Crystal; Space group; Functional; Result
Zr5Fe4Rh; P4/mmm; r²SCAN; "interband ε2 (3 eV) 17; interband ε2 (5 eV) 12"
Bi2Pt3S2; #12; r²SCAN; "interband ε2 (0.5 eV) 33; interband ε2 (0.75 eV) 30; interband ε2 (1 eV) 24; interband ε2 (1.25 eV) 21; interband ε2 (1.5 eV) 23; interband ε2 (2 eV) 18"
Ca5PdIn4; P4/mmm; r²SCAN; "interband ε2 (0.5 eV) 26; interband ε2 (0.75 eV) 16; interband ε2 (1 eV) 14; interband ε2 (1.25 eV) 15; interband ε2 (1.5 eV) 17; interband ε2 (2 eV) 8.4"
BaMg11; I41/amd; r²SCAN; "interband ε2 (0.5 eV) 127; interband ε2 (0.75 eV) 109; interband ε2 (1 eV) 79; interband ε2 (1.25 eV) 57; interband ε2 (1.5 eV) 33; interband ε2 (2 eV) 15"
Pt5Sc4; #193; r²SCAN; "interband ε2 (3 eV) 14; interband ε2 (5 eV) 12"
AgGaAl; C2/m; r²SCAN; "interband ε2 (3 eV) 14; interband ε2 (5 eV) 2.8"
InY6P2Se3; #12; r²SCAN; "interband ε2 (3 eV) 7.2; interband ε2 (5 eV) 7.1"
Al4GaPt3La2; #115; r²SCAN; "interband ε2 (0.5 eV) 79; interband ε2 (0.75 eV) 47; interband ε2 (1 eV) 28; interband ε2 (1.25 eV) 21; interband ε2 (1.5 eV) 25; interband ε2 (2 eV) 13"
IrSrN; #131; r²SCAN; "interband ε2 (3 eV) 8.4; interband ε2 (5 eV) 3.4"
HfMo4; C2/m; r²SCAN; "interband ε2 (0.5 eV) 101; interband ε2 (0.75 eV) 58; interband ε2 (1 eV) 47; interband ε2 (1.25 eV) 44; interband ε2 (1.5 eV) 34; interband ε2 (2 eV) 28"
SrPdSn6; Amm2; r²SCAN; "interband ε2 (0.5 eV) 118; interband ε2 (0.75 eV) 77; interband ε2 (1 eV) 57; interband ε2 (1.25 eV) 43; interband ε2 (1.5 eV) 34; interband ε2 (2 eV) 26"
Zn17Ba2; #166; r²SCAN; "interband ε2 (0.5 eV) 120; interband ε2 (0.75 eV) 77; interband ε2 (1 eV) 49; interband ε2 (1.25 eV) 46; interband ε2 (1.5 eV) 43; interband ε2 (2 eV) 34"
VPd3Se4; #215; r2SCAN+rVV10; "interband ε2 (3 eV) 13; interband ε2 (5 eV) 3.4"
SrSc4Cu5; P4/mmm; r²SCAN; "interband ε2 (0.5 eV) 117; interband ε2 (0.75 eV) 34; interband ε2 (1 eV) 15; interband ε2 (1.25 eV) 8.6; interband ε2 (1.5 eV) 6.8; interband ε2 (2 eV) 7.9"
BaAlAs2; Immm; r2SCAN+rVV10; "interband ε2 (3 eV) 5.7; interband ε2 (5 eV) 12"
dibismuth tetroxide; #87; r²SCAN; "interband ε2 (3 eV) 1.3; interband ε2 (5 eV) 2.5"